First-principles data

[r2SCAN] kesterite SnCoCu2Se4: E_above_hull = 0.0 meV per atom, cohesive energy Ec = 3.59 eV atom⁻¹, mass density = 5.70 g/cm3, formation energy per atom including spin-orbit coupling = -0.352 eV atom⁻¹; vs experiment: SnCoCu2Se4 (tetragonal, I-42m): density 5.66 g/cm³ (X-ray density)
[HSE06] monoclinic MoLi2KF6 (space group C2, No. 5): calculated band-gap energy = 4.5 eV
[r²SCAN+rVV10] monoclinic ThTl2Cl6 (space group P2_1/c, No. 14): ΔHf = -2.0 eV atom⁻¹
[r²SCAN+rVV10 with HSE06 band edges] P6_3/mmc Zn(0001)/P-4m2 InGaSb2(100) [zincblende (110)] (remark: this method failed a lab check: a barrier's change between two metals on one substrate): n-type barrier height = -0.01 eV, p-type barrier height = 0.12 eV
[r2SCAN] orthorhombic NbTa (space group Cmmm, No. 65): hyperbolic bandwidth = 0.00 eV, average interband ε₂ between 800 and 2500 nm = 9.1
[GFN1-xTB (tight binding)] orthorhombic Al3Ga2P3As2 (space group Imm2, No. 44), under an applied pressure of 3 GPa: volume = 21 Å³ per atom
[r2SCAN] monoclinic MoCa2N3 (space group C2/c, No. 15): resistivity–mean free path product along the worst axis = 163 ×10⁻¹⁶ Ω m²
[r²SCAN+rVV10 with HSE06 band edges] P63/mmc Ti(10-10) on F-43m CdTe(110) (remark: this method failed a lab check: a barrier's change between two metals on one substrate): n-type barrier height = -0.129 eV, p-type barrier height = 1.42 eV; vs experiment: Ti on CdTe: Schottky barrier for holes 1.15 eV
[r²SCAN+rVV10] tetradymite-type Bi2Te2Se, substitutional Ir impurity at the Bi site, site fraction 1/14: unit-cell parameter a = 4.278 Å, lattice constant c = 30.62 Å, ⟨dNN⟩ (dopant site, 6-fold coordination) = 2.630 Å, change in cell volume per atom = -1.917 %
[r2SCAN] tetragonal Al4Au8Ca (space group I4/mmm, No. 139): N(EF) with SOC = 0.30 per eV per atom
[r2SCAN] monoclinic SnRh4As3 (space group Pm, No. 6): bulk elastic modulus = 163 GPa
[r2SCAN] tetragonal CsN3 (space group I4/mcm, No. 140): r2SCAN gap without SOC = 4.65 eV
[r²SCAN+rVV10 and r²SCAN] rhombohedral Mg4Se3S (space group R3m, No. 160): Fröhlich α (electrons) = 0.743, polaron binding energy for electrons = 34 meV, electron polaron effective mass = 0.26 m₀, ⟨ħω_LO⟩ = 45 meV
[r2SCAN] tetragonal Ba4Ge3O10 (space group I4/mmm, No. 139): lowest ω_opt(Γ) (< 0 if imaginary) = 65.86 cm-1
[r2SCAN] NiPt5 (space group P4/mmm): unscreened Drude plasma frequency ħω_p = 7.19 eV, smallest eigenvalue of the unscreened plasma frequency tensor = 6.45 eV, quasi-static Q_LSPR (−ε1/ε2) at 633 nm = 0.87, αs (opaque sample) = 23 %, VLT (10 nm film) = 18 %, hyperbolic bandwidth = 0.00 eV
[r²SCAN+U] Ba3CaU2O9 (space group P-3m1): average Bader charge of Ba = 1.60 e, average Bader charge of Ca = 1.57 e, average Bader charge of U = 2.75 e, average Bader charge of O = -1.32 e
[r2SCAN] orthorhombic FeHPO4 (space group Pnma, No. 62), 57Fe Mössbauer spectrum: δ(Fe) relative to α-Fe = 1.08 mm/s, quadrupolar splitting for Fe = 1.21 mm/s, Vzz(Fe) = 6.94 ×10²¹ V/m², EFG asymmetry parameter η at the Fe site = 0.55, integrated spin magnetisation in the sphere centred on the iron site = 3.28 μ_B
[HSE06] trigonal InGeP (space group P3m1, No. 156), biaxially strained by +1.5% in the (0001) plane: volume = 25 Å³ per atom
[r2SCAN] monoclinic SbP2O7 (space group P2_1, No. 4): E_above_hull = 69 meV per atom, cohesive energy Ec = 4.91 eV atom⁻¹, mass density = 3.48 g/cm3, formation energy per atom including spin-orbit coupling = -1.982 eV atom⁻¹
[r2SCAN] tetragonal InZr (space group I4_1/amd, No. 141): colour parameter L* = 75, color coordinate a* = 4, CIELAB b* (+ yellow, − blue) = 0.00, metric chroma C*ab = 4
[r2SCAN] monoclinic HfTl2Cl2Br4 (space group C2/m, No. 12): unit-cell parameter a = 12.45 Å, unit-cell parameter b = 7.484 Å, lattice constant c = 7.618 Å, mass density = 5.744 g/cm3, mean NN distance = 2.708 Å, interaxial angle β in the conventional cell = 127.2 °
[r²SCAN+U] monoclinic CoAcKO4 (space group P2_1/m, No. 11): me* (DOS) = 20 m₀, effective density of states for electrons at T = 300 K = 2.3e+21 per cm³, energy difference from the first conduction band to the next with the same spin = 0.00 eV, effective hole mass = 28 m₀, effective hole mass for density of states calculations = 16 m₀, effective valence band density of states (300 K) = 1.7e+21 per cm³
[r2SCAN] triclinic Co3Sr3N5 (space group P-1, No. 2): electronic DOS at the Fermi energy = 0.29 per eV per atom
[AM05] rhombohedral AlTi2C (space group R-3m, No. 166): average DOS within approximately ±0.2 eV of the Fermi level = 0.375 states/eV per atom, average electron speed at the Fermi level = 3.926 10⁵ m/s